crystal & space group & system & functional & result \\
\hline
LiYTe2 & R3m & - & r2SCAN+D3(BJ) & frequency of the lowest Γ-point optical mode (negative values denote imaginary frequencies) 23.80 1/cm \\
cubic CsK$_{3}$AuCl$_{3}$ & Pm-3m & (111) biaxial strain, ε = +3% & DFT-r2SCAN & frequency of the lowest Γ-point optical mode (negative values denote imaginary frequencies) 18.69 1/cm; mean electronic dielectric constant ε$_{∞}$ 2.553; static refractive index n(0) averaged over directions 1.598; birefringence n$_{∥}$ − n$_{⊥}$ relative to the optic axis -0.005 \\
cubic MgSc$_{3}$O & Pm-3m & shear strain of +3% between the [110] and [001] directions & DFT-HSE06 & frequency of the lowest Γ-point optical mode (negative values denote imaginary frequencies) 210.9 1/cm \\
monoclinic In$_{6}$AsP$_{2}$Sb$_{3}$ & C2/m & - & DFT-r2SCAN & frequency of the lowest Γ-point optical mode (negative values denote imaginary frequencies) 50.45 1/cm \\